SevenNet-l3i5 (machine-learned potential) run on Ag2ScGaSSe3 [P1, triclinic] finished: unit-cell volume = 210.5 Å³, number of atoms in the cell = 8
DFT-HSE06 run on MnFe2Sn [Fm-3m, cubic] (remark: not the ground state; doubtful) finished: unit cell volume = 248.1 Å³, number of atoms in the cell = 16, volume per atom = 15.51 Å³
DFT (LDA) run on ZrTi2SnS8 [C2/m] finished: volume of the conventional unit cell (Z = 2) = 483.5 Å³
DFT-HSE06 run on Zr4C3N [Pm-3m, cubic] finished: unit-cell volume = 101.1 Å³, number of formula units Z = 1
OFR2 run on Be2GeSiAs4 [I-4, tetragonal] finished: cell volume (16 atoms) = 308.1 Å³
DFT-HSE06 run on CaAgMg28Cr2O32 [Fmm2, orthorhombic] finished: cell volume V (256 atoms) = 2470 Å³, volume per atom = 9.650 Å³
DFT (LDA) run on Ca2HfS4 [I4/mmm] finished: unit cell volume = 323.8 Å³, number of atoms in the cell = 14, volume per atom = 23.13 Å³
DFT-PBEsol run on La2TiGaO6 [R-3, rhombohedral] finished: unit-cell volume (hexagonal axes, 30 atoms) = 357.6 Å³
DFT-PBEsol run on BaCa2Ti3O9 [Cmmm, orthorhombic] finished: unit-cell volume (30 atoms) = 354.2 Å³
WC run on LaAu2Si2 [I4/mmm] finished: volume of the unit cell (10 atoms) = 193.0 Å³
MACE-MPA-0+D3(BJ) (machine-learned potential) run on WSnO4 [Pnna] finished: volume of the unit cell (Z = 4) = 338.5 Å³
r2SCAN+rVV10 run on Pb2Bi2O4Te [I4_1/amd, tetragonal] finished: conventional cell volume = 864.0 Å³, number of atoms in the cell = 36
MS-PBEl run on LaSc2Ga2 [I4/mmm, tetragonal] finished: cell volume (10 atoms) = 243.9 Å³
DFT-r2SCAN run on HfMoN2 [P-6m2, hexagonal] finished: conventional cell volume = 43.10 Å³, number of atoms in the cell = 4
DFT-PBEsol run on Sn3Se2Te [I4/mmm, tetragonal] finished: unit cell volume = 335.3 Å³, number of formula units Z = 2, volume per atom = 27.94 Å³
rev-vdW-DF2 run on hexagonal Ge2Sb2Te5 finished: volume of the conventional unit cell (9 atoms) = 276.1 Å³